Simulation summary

r2SCAN+rVV10 run on PuRbFr₂Cl₆ (Fm-3m) finished: electron density of states mass = 20 m_e, effective density of conduction states at 300 K = 2.2e+21 per cm³, distance to the next conduction band of its spin = 0.00 eV, distance to the conduction bottom of the other spin = 1.45 eV, hole density of states mass = 22 m_e, effective density of valence states at 300 K = 2.5e+21 per cm³
r2SCAN+D4 run on spinel ZnGa2O4 (Fd-3m) finished: volume = 10.2 Å³ per atom
r2SCAN+rVV10 run on FeK₃Se₃ (P2₁/c) finished: energy above hull = 0.0 meV/atom, cohesive energy = 3.38 eV/atom, density = 3.26 g/cm³
r2SCAN+rVV10 run on ScTeSe₄ (C2/m) finished: field gradient Vzz (Sc) = 0.97 ×10²¹ V/m², field gradient's asymmetry (Sc) = 0.74, quadrupole coupling size (Sc) = 5.15 MHz, highest NQR line (Sc) = 1.04 MHz, field gradient Vzz (Te) = 4.89 ×10²¹ V/m², field gradient's asymmetry (Te) = 0.13
HSE06 hybrid DFT run on Th2NAsO (P2/m) finished: density = 9.582 g/cm³, mean distance to the nearest neighbour = 2.505 Å
HSE06 hybrid DFT run on Ti₂IBr₂Cl (Pmn2₁) finished: sizes of the largest moments within atomic spheres (Ti) = 1.56 μB
r2SCAN meta-GGA run on SnZnMn₆ (Pm), at 2 GPa finished: theoretical band gap = 0.00 eV
r2SCAN+rVV10 run on AlInN₂ (010) [wurtzite (10-10)] on TmN (100) finished: work of separation = 1.35 J/m², shortest distance across = 2.33 Å, interface dipole = 0.80 eV
r2SCAN meta-GGA run on Pd5AuIn6 (Cmmm) finished: formation energy = -0.49 eV per atom
r2SCAN+U run on Lu2NiMnO6 (P21/c) finished: volume = 10.5 Å³ per atom
r2SCAN meta-GGA run on Cu₄Pd₈Sr (I4/mmm) finished: plasma frequency = 3.56 eV, rms Fermi velocity = 3.63 ×10⁵ m/s, resistivity times mean free path = 16.2 ×10⁻¹⁶ Ω m², lowest plasma frequency = 3.54 eV, highest plasma frequency = 3.60 eV, resistivity times mean free path along best axis = 14.5 ×10⁻¹⁶ Ω m²
r2SCAN meta-GGA run on B1 YAs finished: plasma energy = 1.7 eV, root mean square Fermi speed = 0.61 ×10⁶ m/s, states of both spins at Fermi level = 0.08 per eV per atom, electron phonon coupling lambda = 0.10, transport electron phonon coupling = 0.10, phonon energy below which half of the transport coupling lies = 22 meV